{"compound": "wurtzite aluminum arsenide", "space_group": "No. 186", "system": "aluminum-site vacancy", "method": "r2SCAN with HSE06 band edges", "remark": "further charges may be stable", "zero-phonon line for electron capture in charge state -2 [eV]": 0.89, "lattice relaxation energy for electron capture by the -2 charge state [eV]": 0.24, "⟨ħω⟩ (e⁻ capture, initial q = -2) [meV]": 32, "lower bound on the HR factor for electron capture at charge -2": 7.5, "classical NMP barrier (e⁻ capture, initial charge state -2) [eV]": 0.45, "PL peak position for radiative electron capture by the -2 charge state [eV]": 0.65}